First-principles data

crystal, symmetry, functional, electronic density of states at the Fermi level N(E_F) [per eV per atom]
Ga₄In₂Sr₃, C2/m, r2SCAN, 0.42
Ca2Cu3AuGe4, P-4m2, r2SCAN, 0.35
V3Cr2Mn, P4/mmm, r2SCAN, 0.71
Sr3Zn2Sb4, C2/m, r2SCAN+rVV10, 0.10
Y2Pt3AuGa4, P-4m2, r2SCAN, 0.48
GaLa₂Si₃, Pmm2, r2SCAN, 0.55
ZnMg₁₂Ca₁₆, Cm, r2SCAN, 0.79
GaPt₂Ge, Pmmn, r2SCAN, 0.33
Sc₂Ca₂Sb₂O, I4/mmm, r2SCAN, 0.48
Al₃Zr₅C, P6₃/mcm, r2SCAN, 0.69
In₆Pd₆Sr, Immm, r2SCAN, 0.57
Sn₆Ru₃Sr, Cmcm, r2SCAN, 0.42
Ba3La2PuTe6, C2/m, r2SCAN+rVV10, 0.52
AgPd₂Mg₈, Cm, r2SCAN, 0.33
Ir₃Nb, P6₃/mmc, r2SCAN, 0.35
Pt₄Pd₃Fe, I4/mmm, r2SCAN, 0.65